Formula	Space group	Theory	Remark	log10 of the dissolved acceptor concentration in cm⁻³
Ti4SnO10	P-1	py-sc-fermi, on r2SCAN's energies with HSE06's band edges	or more	21.1